We ran derived from HSE06, and from the study of self-trapping (r²SCAN+rVV10, with the carrier's self-interaction removed), with any spin-orbit correction on S6O17 (space group P1, triclinic) and found that its calculated band gap (including any spin-orbit correction) minus the self-trapped hole level depth is 2.96 eV.
We ran derived from HSE06, and from the study of self-trapping (r²SCAN+rVV10, with the carrier's self-interaction removed), with any spin-orbit correction on In2(CN2)3 (space group R-3c) and found that its calculated band gap (including any spin-orbit correction) minus the self-trapped hole level depth is 2.50 eV.